First-principles data

According to r2SCAN shifted to the HSE06 gap, Ru1 S2 (space group Pnnm) has a refractive index along the a axis at 589 nm of 4.33, a refractive index at 589 nm for light polarized along b of 4.09 and a real part of the refractive index for E ∥ c at 589 nm of 3.97.
According to DFT (LDA), a (110)-oriented surface of N5 Nb4 (space group I4/m) (d_slab = 19.3 Å) (remark: doubtful: it includes the strain energy of another functional's geometry) has a surface energy γ of 2.73 J m-2.
At the r2SCAN+U level, Mn1 O4 Yb1 (space group I4_1/amd) shows a plasma frequency of 0.34 eV, a root mean square (RMS) electron velocity on the Fermi surface of 0.57 ×10⁵ m/s, a product of electrical resistivity ρ and carrier mean free path λ of 279 ×10⁻¹⁶ Ω m², a smallest intraband plasma frequency of 0.26 eV, a maximum plasma frequency of 0.46 eV and a resistivity × MFP along the best axis of 154 ×10⁻¹⁶ Ω m².
At the DFT-r2SCAN level, B4 Bi2 Cu5 O14 (space group P-1) shows a bulk-to-shear modulus ratio of 1.97, a longitudinal sound velocity of 4.40 km s⁻¹, a transverse elastic wave velocity v_t of 2.42 km s⁻¹, a mean sound velocity v_m of 2.70 km s⁻¹, a Θ_D of 352 K and a minimum lattice thermal conductivity κ_min of 0.99 W/m-K.
According to DFT-r2SCAN, As1 Ba1 Pt2 Sb1 (space group P2_1/m) has a partial DOS of Ba 5d states at E_F per eV and Ba atom of 0.40, a partial DOS of Pt 5d states at E_F per eV and Pt atom of 0.39, a partial DOS of Sb 5s states at E_F per eV and Sb atom of 0.036, a partial DOS of Sb 5p states at E_F per eV and Sb atom of 0.58, a partial DOS of As 4s states at E_F per eV and As atom of 0.068 and a partial DOS of As 4p states at E_F per eV and As atom of 0.39.
At the r2SCAN + spin-orbit coupling level, n-type carriers in Ag4 O5 Te1 (space group I4/m) (remark: The undoped crystal's own electrons and holes change the coefficient by 10 μV/K or more up to 10¹⁹ per cm³ at 300 K, up to 10¹⁹ at 600 K and up to 10²⁰ at 900 K, and the second set's often at heavier doping and lower temperature too. Those values hang on the gap, and on giving electrons and holes the same relaxation time. r2SCAN usually makes a gap too narrow. HSE06 gives these bands a gap of 0.86 eV) shows a S at carrier concentration 1e+18 cm⁻³ and T = 900 K of -110 μV K⁻¹, a S at carrier concentration 1e+19 cm⁻³ and T = 900 K of -112 μV K⁻¹ and a S at carrier concentration 1e+20 cm⁻³ and T = 900 K of -120 μV K⁻¹.
At the r2SCAN+rVV10 level, PSeBr (space group P21/c) shows a volume per atom of 27.6 Å³ per atom.
At the DFT-r2SCAN level, LiN3 (space group C2/m) shows a Δa/a_0 in percent at a ΔV/V_0 of 1% of 0.38, a per cent change in b-axis length for a unit-cell volume change of 1 per cent of 0.39 and a percent c-axis strain at 1% volumetric strain of 0.35.
According to r2SCAN+rVV10, C22H40N6NiO2 (space group P-1) has an E_above_hull of 91 meV/atom, an E_coh per atom of 4.47 eV per atom and a density ρ of 1.45 g cm⁻³.
At the r2SCAN+U shifted to the HSE06 gap level, Mn1 Ni2 O24 P6 V3 (space group P1) shows a static refractive index n(0) of 1.96, a high-frequency dielectric constant of 3.85, a refractive index n (λ = 589 nm) of 1.62, a long-wavelength refractive-index anisotropy of 0.128, a birefringence (λ = 589 nm) of 0.412 and a direct optical absorption onset E_onset at 1 μm⁻¹ of 1.61 eV.
According to DFT-r2SCAN, Mg3Pt4Ga (space group P4/mmm) has a bulk modulus B_0 of 147 GPa.
According to DFT-r2SCAN, Ag4 Al5 Ca2 (space group Fmmm) has a first-neighbor distance r(Ag–Al) of 2.62 angstrom, a nearest-neighbour spacing d(Al–Al) of 2.73 angstrom and a first-neighbor distance r(Ca–Ag) of 3.14 angstrom.
According to HSE06 + spin-orbit coupling, Ba4 O1 Sn2 (space group P2_1/m) has a number density of carriers of each sign without doping at 300 K of 3e+19 per cm³, a number density of carriers of each sign without doping at 600 K of 7.7e+19 per cm³ and a number density of carriers of each sign without doping at 900 K of 1.4e+20 per cm³.
According to DFT-PBEsol, Ba2 Ni1 Si3 (space group P-62m) has a calculated E_gap of 0.00 eV.
According to rVV10, a neutral S(Se) center (site 1 of 2) in Ga6 S1 Se2 Te3 (space group Cm) (relative to the pure elements, supercell of 36 atoms) has a formation energy of -0.33 eV.
According to DFT-HSE06, O on N's site next to interstitial H in wurtzite AlN (space group P63mc) has a metastable transition level ε(2+/+) measured from the VBM of 3.39 eV, a metastable transition level ε(2+/+) measured down from the CBM of 2.21 eV, a metastable transition level ε(+/0) measured from the VBM of 1.48 eV and a metastable transition level ε(+/0) measured down from the CBM of 4.11 eV.
According to HISS, Rh1 Ti2 (space group C2/m) has a calculated E_gap of 0.00 eV. In experiments on Rh1 Ti2 (phase not stated), the band gap is 0 eV (a metal, no gap).
According to DFT-r2SCAN, the Si(Hf)–Y(Hf) center in monoclinic HfO2 (remark: some electrons of Si_Hf–Y_Hf(-2) may be the host's own) has an E_b for Si(Hf)^{-} + Y(Hf)^{-} ⇌ (Si(Hf)-Y(Hf))^{2-} (isolated defects minus complex) of 0.07 eV.
At the an estimate of Ce³⁺'s light (r2SCAN+U ΔSCF and a learned potential's force constants) level, LaLuI6 (space group R3) shows an estimated Stokes shift of the Ce³⁺ emission of 0.09 eV and an estimated bandwidth of each component of the Ce³⁺ emission doublet at 300 K of 115 meV.
At the DFT-PBEsol level, LiMnIrO6 (space group P-31c) (remark: doubtful) shows a volume per atom of 10.5 Å³ per atom.
According to r2SCAN+U, Co1 O3 Rb1 Yb1 (space group Cmcm) has an electron m* (∥ a) of 26 m₀.
According to DFT-r2SCAN, DyPt4In (space group F-43m) has a shear modulus μ of 60.0 GPa, a Young's modulus E of 162 GPa, a transverse contraction ratio of 0.35, a density ρ of 16.1 g cm⁻³, a bulk modulus (K) of 181 GPa and an elastic anisotropy (universal index) of 0.53.
At the DFT-r2SCAN level, Ca2 Cu1 N2 Rh1 (space group Pmmm) shows a partial DOS of Ca 3d states at E_F per eV and Ca atom of 0.13, a partial DOS of Cu 3d states at E_F per eV and Cu atom of 0.52, a partial DOS of Rh 4d states at E_F per eV and Rh atom of 0.47 and a partial DOS of N 2p states at E_F per eV and N atom of 0.49.
At the DFT-HSE06 level, a (100)-oriented surface of ordered HfTa0.5Nb0.5O4 (space group Cmm2) (d_slab = 10.2 Å) (remark: doubtful: it includes the strain energy of another functional's geometry) shows a surface energy γ of 0.58 J m-2.